Computed values

Compound; Space group; Case; experiment; Theory; Remark; Result
TiGe2(010)/ZrS2(0001) junction; -; -; -; r²SCAN+rVV10; this method failed a lab check: work of separation; W_sep 0.41 J m-2
LaMg2Ni; Cmcm, #63; -; -; r2SCAN; -; "nearest-neighbour bond length d(La–Ni) 2.76 angstrom; nearest-neighbour bond length d(Mg–Ni) 2.76 angstrom"
CuBO2; I-42d, #122; -; -; r2SCAN; -; ε(0) 10.3
Y2Pd3ZnAl4; P-4m2, #115; -; -; r2SCAN; -; "4d orbital population per Y atom (occupied states) 2.0; mean energy of the filled yttrium 4d states measured from the Fermi level -2.13 eV; 4d orbital population per Pd atom (occupied states) 9.3; mean energy of the filled palladium 4d states measured from the Fermi level -3.77 eV; 3d orbital population per Zn atom (occupied states) 9.9; mean energy of the filled zinc 3d states measured from the Fermi level -7.54 eV"
Hf2Si3; Pmmn, #59; no spin; -; r²SCAN+rVV10; -; heat of formation -0.70 eV per atom
germanium tetrahydride (GeH4); I-43m, #217; -; -; HSE06+BSE; -; "Eb (lowest direct exciton) 1.546 eV; photon energy of the first optically allowed exciton resonance 6.050 eV; 589 nm refractive index with excitonic contributions included 1.718"
ZrTaMn4; R3m, #160; -; -; r²SCAN+SOC; -; net spin magnetization 0.58 T
cubic cerium dioxide; -; -; formation enthalpy -1089.4 kJ/mol (298 K); HSE06; -; heat of formation -3.47 eV per atom
Ba2ZnSe3; Pnma, #62; -; -; r²SCAN+rVV10; -; heat of formation -1.89 eV per atom
Y2Cu2SnGe; P3m1, #156; -; -; r2SCAN; -; ρ × λ (worst axis) 152 ×10⁻¹⁶ Ω m²
TiAl3(101)/Mg2Sn(110) junction; -; -; -; r²SCAN+rVV10; -; "shortest interatomic distance across the interface 2.55 angstrom; dipole potential step across the interface 0.48 eV"
RbKMgSnTe4; P422, #89; -; -; r2SCAN; -; mean atomic volume 36.0 A^3/atom